monoclinic As2Se3 in P21/c, interstitial As
functional: HSE
remark: further charges may be stable
zero-phonon energy for electron capture at a centre of charge +2: 1.60 eV
structural relaxation energy after a defect of charge +2 captures an electron: 0.56 eV
peak emission energy E$_{em}$ for electron capture at charge +2 (if radiative): 1.04 eV
FWHM at room temperature of the luminescence from electron capture by a centre of charge +2: 0.40 eV

TaRu2Ge, (100) film, about 8 Å thick (on the ordered crystal's own axes), with Fe for the outermost Ru
functional: r²SCAN
remark: doubtful
electron work function: 4.33 eV

Co(0001) bonded to CaF$_{2}$(110)
functional: r2SCAN+rVV10
interfacial spacing d: 2.38 angstrom

Pd$_{5}$Fe in #123
functional: GGA-PBEsol
net spin moment: 0.70 μ_B/atom

Sr2PdPt in P4/mmm
functional: r²SCAN
n(Pd 4d) per atom summed over filled states: 9.7
Pd 4d-band center vs. E$_{F}$ (occupied states): -2.21 eV
n(Pt 5d) per atom summed over filled states: 9.5
Pt 5d-band center vs. E$_{F}$ (occupied states): -2.32 eV

Mn6TbGe6 in P6/mmm
functional: r²SCAN
density of electronic states at ε$_{F}$: 0.26 per eV per atom

PtIr$_{2}$Zr in #123
functional: HSE12s
elastic stiffness c13: 205.2 GPa
elastic stiffness c33: 470.3 GPa
elastic stiffness c44: 219.3 GPa
Voigt-Reuss-Hill Poisson ratio ν$_{VRH}$: 0.241
polycrystalline longitudinal elastic wave velocity v$_{l}$: 5.439 km/s
transverse elastic wave velocity in the polycrystal: 3.176 km/s

AsTeCl in #156
functional: r2SCAN+rVV10 shifted to the HSE06 gap
theoretical absorption onset relative to the band gap: 0.22 eV
direct-transition absorption onset at α = 10 × 10⁴ cm⁻¹: 2.21 eV
absorption coefficient at 589 nm from direct transitions: 3.3 per μm
η$_{max}$ of an ideal 0.5 μm thick solar cell (direct transitions only): 23.4 %

ZnNpF$_{6}$·3H$_{2}$O in #15
functional: r2SCAN+U
distance between the nearest oxygen and hydrogen atoms: 0.97 angstrom
distance between the nearest hydrogen and fluorine atoms: 1.68 angstrom
distance between the nearest zinc and fluorine atoms: 2.00 angstrom
distance between the nearest neptunium and fluorine atoms: 2.24 angstrom

NaP$_{15}$ in #2
functional: r2SCAN+rVV10 shifted to the HSE06 gap
refractive index at 50° from [001] at a wavelength of 589 nm: 3.09
refractive index at 42° from [001] at a wavelength of 589 nm: 3.22
index of refraction at 589 nm along a principal axis tilted 44° from b: 3.60

CaMg14ZnO16 in P4/mmm
functional: r2SCAN shifted to the HSE06 gap
direct-transition absorption onset at α = 1 × 10⁴ cm⁻¹: 6.08 eV
theoretical absorption onset relative to the band gap: 0.50 eV
direct-transition absorption onset at α = 10 × 10⁴ cm⁻¹: 6.61 eV
absorption coefficient at 589 nm from direct transitions: 0.00 per μm
η$_{max}$ of an ideal 0.5 μm thick solar cell (direct transitions only): 0.0 %

ordered Mg$_{0.25}$Zn$_{0.75}$Se in #121, phosphorus at the selenium position (P$_{\mathrm{Se}}$)
functional: r2SCAN, against HSE06's band edges
deepest defect level measured from the nearest band edge: 0.92 eV
E$_{A}$ − E$_{V}$ for P: 0.92 eV

CoFePdNi in P2/m
functional: r²SCAN
density of states within about 0.4 eV of the Fermi energy: 0.653 states/eV per atom
spin polarisation in the vicinity of the Fermi level: -61.66 %
highest spin moment of any atom: 3.188 μ_B

niobium oxide trichloride in #113
functional: r2SCAN+rVV10
avg. on-site spring constant k of Nb: 422 N/m
avg. on-site spring constant k of O: 241 N/m
avg. on-site spring constant k of Cl: 101 N/m

disodium acetylide in #142
functional: HSE
theoretical minimum vertical gap between the valence and conduction bands: 4.81 eV
theoretical electronic band gap E$_{g}$ with SOC included: 4.68 eV

Fe3Ga4 in C2/m, at 600 K
functional: r²SCAN
remark: metallic, and in good metals electrons carry most of the heat; the lattice part leaves out scattering by electrons, so may be too high
κ$_{L}$,a: 1.4 W/m-K
lattice thermal conductivity along the b axis: 1.2 W/m-K
lattice thermal conductivity along the c axis: 1.4 W/m-K

amorphous Si49Al26B25 oxide
functional: r2SCAN+rVV10
remark: a learned potential made the glass
specific heat capacity in the harmonic approximation at 100 K: 0.279 J/(g K)
specific heat capacity in the harmonic approximation at 150 K: 0.435 J/(g K)
specific heat capacity in the harmonic approximation at 200 K: 0.569 J/(g K)
specific heat capacity in the harmonic approximation at 250 K: 0.683 J/(g K)
specific heat capacity in the harmonic approximation at room temperature: 0.779 J/(g K)
specific heat capacity in the harmonic approximation at 400 K: 0.927 J/(g K)

ordered Ga$_{0.5}$Al$_{0.5}$Sb(0 0 1) surface in #115, outermost layer half a plane of Ga, subsurface Sb, from the bulk band edges
functional: r2SCAN+rVV10
surface ionization potential (IP): 4.68 eV

NbCr$_{2}$Sr$_{3}$O$_{9}$ in #164
functional: r2SCAN+U
convex hull distance ΔE$_{hull}$: 17 meV/atom
mass density: 5.63 g/cm3

diamond cubic Si in Fd-3m, Zn on Si's site next to interstitial Fe
functional: HSE
acceptor ionization energy (0/-1): 0.77 eV
(0/-1) CTL below the CBM: 0.37 eV

ferroelectric LiNbO3 in R3c
functional: r²SCAN
remark: signs depend on the cell's orientation
piezoelectric constant d15: 71.9 pC/N
piezoelectric constant d22: 22.7 pC/N
piezoelectric constant d31: -0.3 pC/N
piezoelectric constant d33: 7.3 pC/N
experiment: piezoelectric coefficient d15 = 68 pC/N (corundum, single crystal, 298 K), piezoelectric coefficient d31 = -0.86 pC/N (single crystal, 293 K, adiabatic, about 10 kHz), piezoelectric coefficient d33 = 6 pC/N (single crystal, stoichiometric)

CaO in F-43m
functional: PET-OMAD-S (machine-learned potential)
directionally averaged lattice thermal conductivity κ$_{L}$ at room temperature: 42.27 W/m-K
Tr(κ$_{L}$)/3 at room temperature with zero isotopic mass variance: 43.44 W/m-K
experiment: CaO (Fm-3m): thermal conductivity = 14 W/(m K) (ceramic, pore-free)

Zn$_{4}$Au$_{3}$Cu$_{2}$ in #12
functional: r²SCAN
single-crystal elastic constant C44: 58.6 GPa
single-crystal elastic constant C55: 28.0 GPa
single-crystal elastic constant C66: 50.8 GPa
single-crystal elastic constant C15: 7.8 GPa
single-crystal elastic constant C25: 1.1 GPa
single-crystal elastic constant C35: -13.2 GPa

RhPrC$_{2}$ in #38
functional: r²SCAN
⟨q$_{Bader}$⟩(Pr): 1.80 e
⟨q$_{Bader}$⟩(Rh): -0.23 e
⟨q$_{Bader}$⟩(C): -0.79 e

CdCl2-type nickelous iodide, absolute temperature 600 K
functional: r2SCAN+U+rVV10
median group velocity v$_{g}$ of the heat carriers in the direction of maximum thermal conductivity: 1.5 km/s
median relaxation time of heat-carrying phonons along the highest-κ direction: 5.0 ps

Zr$_{2}$HfSc in #160
functional: r²SCAN
magnitude of the Sc spin magnetic moment with spin-orbit coupling: 0.32 μ_B
net μ$_{spin}$ (SOC): 0.63 μB per formula unit

PtFeTi$_{2}$ in #123
functional: r²SCAN
shear modulus of elasticity: 57.2 GPa
elastic modulus: 154 GPa
Poisson ratio (ν): 0.35
mass density: 9.84 g/cm3
bulk modulus under hydrostatic loading: 167 GPa
elastic anisotropy index Aᵁ: 0.26

AgLa$_{2}$C in #166
functional: mBEEF
density of states within about 0.2 eV of the Fermi energy: 0.720 states/eV per atom
mean Fermi velocity ⟨v$_{F}$⟩: 3.132 10⁵ m/s

TcRbF$_{8}$ in #129
functional: r²SCAN
convex hull distance ΔE$_{hull}$: 0.0 meV/atom
E$_{coh}$: 3.63 eV per atom
mass density: 3.94 g/cm3

RhCuTlCl$_{6}$ in #5
functional: r2SCAN+U+rVV10
site-averaged Cu spin moment (incl. induced contributions): 1 μ_B

Li$_{5}$PS$_{4}$Cl$_{2}$ in #38
functional: r²SCAN
theoretical bandgap: 3.12 eV

Zr4W2C3P3 in C2/c
functional: r²SCAN
electronic density of states N(E$_{F}$) with SO coupling: 0.28 per eV per atom
E$_{coh}$ (SOC): 6.78 eV per atom